When FeMnS3 in P21/m, #11 is calculated with DFT (r2SCAN) (remark: other calculations of this phase find no net moment), the magnetic moment is 4.23 μB/formula unit.